Sc2Se3 (P21/m) was studied in r²SCAN+rVV10, where its elastic stiffness C11 equals 78.8 GPa, its elastic stiffness C12 equals 25.4 GPa, its elastic stiffness C13 equals 29.9 GPa, its elastic stiffness C22 equals 110 GPa, its elastic stiffness C23 equals 27.1 GPa and its elastic stiffness C33 equals 89.8 GPa.